DFT results

Formula; Symmetry; Case; Theory; Remark; S at carrier concentration 1e+18 cm⁻³ and T = 900 K [μV K⁻¹]; S at carrier concentration 1e+19 cm⁻³ and T = 900 K [μV K⁻¹]; S at carrier concentration 1e+20 cm⁻³ and T = 900 K [μV K⁻¹]; S at carrier concentration 1e+21 cm⁻³ and T = 900 K [μV K⁻¹]
Cu2BaF8; No. 5; CB electrons; r2SCAN + SOC; "The undoped crystal's own electrons and holes change the coefficient by 10 μV/K or more up to 10¹⁹ per cm³ at 900 K, and the second set's often at heavier doping and lower temperature too. Those values hang on the gap, and on giving electrons and holes the same relaxation time. r2SCAN usually makes a gap too narrow. HSE06 gives these bands a gap of 3.42 eV; The electrons are so heavy that they may hop rather than move in bands, which the calculation assumes"; -42; -602; -452; -252